KLi2F3 (space group Immm), -1.6% biaxial strain in the (010) plane / hybrid DFT (HSE06) / lowest Γ-point phonon frequency excluding acoustic modes (imaginary reported as negative): 93.26 1/cm
AgB2CuS4 (space group #82), +2.4% biaxial strain parallel to (100) / DFT (r2SCAN) / lowest Γ-point phonon frequency excluding acoustic modes (imaginary reported as negative): 63.73 1/cm
Cu2I4Zn (space group #111) / DFT (r2SCAN) / lowest Γ-point phonon frequency excluding acoustic modes (imaginary reported as negative): 49.99 1/cm
ordered AlP0.25As0.5Sb0.25 (space group #121) / DFT (PBEsol) / lowest Γ-point phonon frequency excluding acoustic modes (imaginary reported as negative): 84.64 1/cm